Task: estimate the GFN1-xTB (tight binding) result for diamond-cubic Ge in Fd-3m.
Answer: cell volume V (8 atoms) 195.0 Å³

Task: estimate the r2SCAN result for Nb₂VSi₂C₅ in P3m1.
Answer: cell volume V (Z = 1) 120.8 Å³

Task: estimate the HSE06+D3(BJ) result for V2TiReS8 in Pmm2.
Answer: cell volume V (12 atoms) 197.0 Å³

Task: estimate the r2SCAN result for SiO₂ (silica) in Ibam.
Answer: cell volume V 466.2 Å³ and number of atoms in the cell 36

Q: What does r2SCAN give for TaMnBaN₃ in Fddd?
A: The cell volume V (Z = 16) is 1410 Å³.

Q: What does PBEsol give for ordered Mg₀.₅Cd₀.₅O in R3̄m?
A: The cell volume V (hexagonal axes, 12 atoms) is 133.8 Å³.

Q: What does r2SCAN give for ZnSr₂Ba₂ in P4/mmm?
A: The cell volume V (Z = 1) is 268.0 Å³ and the volume per atom is 53.60 Å³.

Task: estimate the PBE result for cubic lead hafnate.
Answer: cell volume V 71.23 Å³ and number of atoms in the cell 5

Q: What does SG4 give for ScAlO₃ (scandium aluminate) in R3c?
A: The cell volume V (hexagonal axes, Z = 6) is 291.6 Å³.

Q: What does PBE give for rhombohedral KNbO3 in R3m?
A: The cell volume V (hexagonal axes, Z = 3) is 201.1 Å³ and the volume per atom is 13.40 Å³.

Task: estimate the r2SCAN result for CrNaH₄ in R3.
Answer: cell volume V (hexagonal axes) 684.2 Å³ and number of atoms in the cell 54

Q: What does PBEsol give for Cr2CoGe in F-43m (remark: doubtful)?
A: The cell volume V (Z = 4) is 184.6 Å³.

Task: estimate the PET-OMAD-S+D3(BJ) (machine-learned potential) result for ordered Sc₂Se₁.₅Te₁.₅ in P2/m.
Answer: cell volume V (10 atoms) 242.6 Å³

Q: What does r2SCAN+rVV10 give for LiCaCoO₆H₆ in R3?
A: The cell volume V (hexagonal axes, 45 atoms) is 359.6 Å³ and the volume per atom is 7.990 Å³.

Q: What does PBEsol give for CrB-type PtZr?
A: The cell volume V is 149.5 Å³ and the number of formula units Z is 4.

Task: estimate the r2SCAN result for Nb₃N₅ in Cmcm.
Answer: cell volume V 411.2 Å³ and number of atoms in the cell 32

Task: estimate the r2SCAN result for Ti4Nb3Al in Im-3m.
Answer: cell volume V 277.1 Å³, number of atoms in the cell 16 and volume per atom 17.32 Å³

Q: What does PET-OMat-S+D3(BJ) (machine-learned potential) give for Sr2BiAsO6 in I4/m?
A: The cell volume V (Z = 2) is 275.9 Å³.

Q: What does PET-OMAD-S (machine-learned potential) give for TaK₂SbO₆ in Fm3̄m?
A: The cell volume V (Z = 4) is 504.5 Å³.

Task: estimate the PBEsol result for LiFeAs (lithium iron arsenide) in P4/nmm.
Answer: cell volume V 84.58 Å³ and number of atoms in the cell 6

Task: estimate the r2SCAN result for BaBiO₃ (barium bismuthate) in Pm.
Answer: cell volume V 498.3 Å³ and number of formula units Z 6

Task: estimate the SevenNet-l3i5 (machine-learned potential) result for In₄CdMgO₈ in F4̄3m.
Answer: cell volume V 779.8 Å³ and number of formula units Z 4

Task: estimate the r2SCAN result for ordered Ba₀.₅Sr₀.₅FeO₃ in Fm3̄m.
Answer: cell volume V 471.3 Å³, number of atoms in the cell 40 and volume per atom 11.78 Å³

Q: What does PET-OMAD-S+D3(BJ) (machine-learned potential) give for Ga₅BSb₆ in Pmm2?
A: The cell volume V (12 atoms) is 306.2 Å³.

Task: estimate the N12 result for In₅MgO₈ in F4̄3m.
Answer: cell volume V 747.7 Å³, number of formula units Z 4 and volume per atom 13.35 Å³

Task: estimate the PET-OMat-S+D3(BJ) (machine-learned potential) result for In₂SeS in P3m1.
Answer: cell volume V 221.5 Å³ and number of formula units Z 2

Task: estimate the PBEsol result for ZnCd₇Se₈ in P3m1.
Answer: cell volume V 438.4 Å³, number of formula units Z 1 and volume per atom 27.40 Å³

Task: estimate the HSE06 result for Al₃AgP₂Se₂ in P4̄m2.
Answer: cell volume V (8 atoms) 180.4 Å³

Task: estimate the r2SCAN+rVV10 result for C₁₃H₁₀O₃S₄ in P1̄.
Answer: cell volume V 700.2 Å³ and number of formula units Z 2

Q: What does r2SCAN+U give for Ni₄ZnO₈ in R3̄m?
A: The cell volume V (hexagonal axes) is 410.3 Å³, the number of atoms in the cell is 39 and the volume per atom is 10.52 Å³.

Q: What does PBEsol give for Cd₄SSe₃ in P4/mmm?
A: The cell volume V is 172.5 Å³ and the number of formula units Z is 1.

Task: estimate the r2SCAN+rVV10 result for MgKAs in P4/nmm.
Answer: cell volume V 157.5 Å³, number of formula units Z 2 and volume per atom 26.25 Å³